Y₂NiRh₃Ge₄ in P4̄m2, No. 115 was studied in r2SCAN meta-GGA, where its cell volume (Z = 1) equals 170.9 Å³.